{"compound": "YTiNbIr2 intermetallic", "space_group": "I-4m2", "method": "HSE03", "frequency of the lowest Γ-point optical mode (negative values denote imaginary frequencies) [cm-1]": 105.4}
{"compound": "C4H12F4O2S2Pb2", "space_group": "P-1", "system": "at 4.5 GPa", "method": "HSE06+BSE", "lowest direct exciton binding energy [eV]": 1.028, "first bright exciton energy EX [eV]": 4.223, "refractive index at 589 nm including excitonic effects": 1.960}